Simulation summary

- C10H8I2N2Ni (space group C2/c), lattice fixed to that of C10H8I2N2Pt: DFT-PBEsol (remark: doubtful) mean electron effective mass 3.43 m_e
- Pd5Mn (space group P-62m): vdW-DF2 (remark: not the ground state) theoretical band gap 0.0 eV
- stannite-type CdCu2GeTe4, Ni incorporated on the Cu sublattice: r2SCAN+rVV10 with HSE06 band edges (remark: further charges may be stable) unpaired electrons (charge 0) 1
- GaAgCuMg (space group F-43m): DFT-r2SCAN states at the Fermi level 0.20 per eV per atom
- BS2F3 (space group C2/c): r2SCAN and r2SCAN+rVV10 (remark: has imaginary modes) electronic permittivity 3.05, refractive index 1.75, birefringence 0.703, reflectance below the gap 0.074, electronic polarisability 10.5 Å³ per formula unit, highest polar longitudinal frequency 1513 cm-1
- GaSb, Si migration by the interstitial mechanism, zinc-blende, charge 0: RPA+ on r2SCAN's orbitals migration barrier (in all three dimensions) 0.45 eV
- Y5SiTe4 (space group I4/m): r2SCAN+rVV10 interband ε2 (0.5 eV) 16, interband ε2 (0.75 eV) 7.1, interband ε2 (1 eV) 5.2, interband ε2 (1.25 eV) 3.5, interband ε2 (1.5 eV) 2.8, interband ε2 (2 eV) 5.5
- YNiGe2 (space group Cmcm): DFT-r2SCAN net magnetic moment 0.0 μB/atom